Computed values

Task: estimate the r2SCAN result for LaNaOSe (P4/nmm).
Answer: volume of the unit cell 170.2 Å³ and number of atoms in the cell 8

Task: estimate the LDA result for Ag<sub>2</sub>Zr<sub>2</sub>Zn (I4/mmm).
Answer: volume of the unit cell (Z = 2) 174.8 Å³

Task: estimate the r2SCAN result for Li<sub>4</sub>PtHfO<sub>6</sub> (C2).
Answer: volume of the unit cell 229.4 Å³ and number of atoms in the cell 24

Task: estimate the r2SCAN result for BeGa2GeAs4 (I-42m).
Answer: volume of the unit cell (16 atoms) 340.8 Å³

Task: estimate the PET-OMat-S (machine-learned potential) result for Al<sub>5</sub>N<sub>2</sub>P<sub>3</sub> (Imm2).
Answer: volume of the unit cell 320.2 Å³ and number of formula units Z 2

Task: estimate the optB88-vdW result for tungsten disulfide (P6<sub>3</sub>/mmc).
Answer: volume of the unit cell (6 atoms) 110.7 Å³

Q: What does HSE06 give for V<sub>2</sub>IrRh<sub>5</sub> (Amm2)?
A: The volume of the unit cell (Z = 2) is 211.7 Å³.

Task: estimate the PBEsol result for β-aluminum titanate (Cmcm).
Answer: volume of the unit cell (32 atoms) 325.7 Å³

Q: What does PET-MAD-S 1.6 (machine-learned potential) give for Pd<sub>2</sub>InSb (P2<sub>1</sub>/c)?
A: The volume of the unit cell is 314.0 Å³ and the number of atoms in the cell is 16.

Task: estimate the r2SCAN result for Mg<sub>5</sub>Pt<sub>2</sub>AgIn<sub>2</sub> (P4/mbm).
Answer: volume of the unit cell 392.0 Å³ and number of atoms in the cell 20

Q: What does r2SCAN give for GaTi<sub>17</sub>O<sub>36</sub> (Cmmm)?
A: The volume of the unit cell (Z = 2) is 1124 Å³ and the volume per atom is 10.41 Å³.

Task: estimate the PET-MAD-S 1.6 (machine-learned potential) result for TiO2 (Fd-3m).
Answer: volume of the unit cell (Z = 8) 579.7 Å³ and volume per atom 24.15 Å³